{"formula": "Ga3P2As", "sg": "I-4m2", "xc": "r²SCAN", "unit cell volume [Å³]": 252.5, "number of atoms in the cell": 12}
{"formula": "Sc-Fe-Ag compound Sc5FeAg4", "sg": "P4/mmm", "xc": "MACE-MPA-0 (machine-learned potential)", "unit cell volume (Z = 1) [Å³]": 193.1}